Computed values

Within HSE06, an indium-for-palladium substitution (In_Pd) (site 4 of 5) in FePd₁₄Ta in P4/mmm, no. 123 (1 in every 28 substituted) is found to have a density of states within about 0.4 eV of the Fermi level of 0.452 states/eV per atom, a spin polarisation near the Fermi level of -16.30 %, a net spin moment of the cell of 8.889 μB and a largest spin moment on one atom of 3.828 μB.